DFT results

MgS$_2$Sr (space group P4/mmm) was studied in DFT (PBEsol), where its volume of the unit cell equals 90.99 Å³ and its number of atoms in the cell equals 4. O$_6$SnSr$_2$Ti (space group Fm$\bar{3}$m) was studied in DFT (PBEsol), where its volume of the unit cell (40 atoms) equals 504.5 Å³. F$_6$Li$_2$Sn (space group P321) was studied in HSE06 hybrid DFT, where its volume of the unit cell equals 315.4 Å³ and its number of formula units Z equals 3. Within r2SCAN meta-GGA, AlGa$_2$InN$_3$P (space group Pm) is found to have a volume of the unit cell of 113.6 Å³ and a number of formula units Z of 1. Ag$_7$Cu$_2$ (space group C2/m) was studied in DFT (PBEsol), where its volume of the unit cell (18 atoms) equals 278.9 Å³. Within PBE+U, Hg2Fe2Nb2O9 (space group P-3c1) is found to have a volume of the unit cell (30 atoms) of 423.3 Å³. NiSeTe (space group P3m1) was studied in PBE+D3(BJ), where its volume of the unit cell (Z = 1) equals 57.91 Å³. Within r²SCAN+rVV10, AgS$_3$ (space group C2) is found to have a volume of the unit cell (Z = 4) of 342.7 Å³. Within r²SCAN+rVV10, GeI$_2$La$_2$ (space group P$\bar{3}$m1) is found to have a volume of the unit cell (5 atoms) of 188.3 Å³. L21 AlPd$_2$Zr was studied in r2SCAN meta-GGA, where its volume of the unit cell (Z = 4) equals 265.0 Å³ and its volume per atom equals 16.56 Å³. Within r2SCAN meta-GGA, Ag$_2$Bi$_2$Ca (space group Cmcm) is found to have a volume of the unit cell of 510.6 Å³ and a number of formula units Z of 4. Within PBE+U, Mn$_3$Na$_2$O$_8$Sn (space group Cmc2$_1$) is found to have a volume of the unit cell (Z = 4) of 671.4 Å³ and a volume per atom of 11.99 Å³. YScIn2N4 (space group P1) was studied in DFT-LDA, where its volume of the unit cell equals 198.8 Å³ and its number of atoms in the cell equals 16. Within MACE-MPA-0 (machine-learned potential), CoCu$_5$Pd$_3$Pt (space group Pmm2) is found to have a volume of the unit cell of 134.2 Å³ and a number of formula units Z of 1. CuGaO$_3$ (space group Pna2$_1$) was studied in r2SCAN meta-GGA, where its volume of the unit cell equals 399.2 Å³ and its number of formula units Z equals 8. Mg3Zn2S5 (space group I4/mmm) was studied in SevenNet-l3i5 (machine-learned potential), where its volume of the unit cell (20 atoms) equals 349.9 Å³.